Computed values

r2SCAN run on Au2Ba4AsP [P2/m] finished: volume of the unit cell = 298.6 Å³, number of atoms in the cell = 8
r2SCAN run on HfFeSi3 [Immm] finished: volume of the unit cell = 574.0 Å³, number of atoms in the cell = 40
r2SCAN run on ZnCoMg2 [Imm2] finished: volume of the unit cell = 128.1 Å³, number of formula units Z = 2
PBEsol run on antifluorite dilithium selenide finished: volume of the unit cell (Z = 4) = 210.3 Å³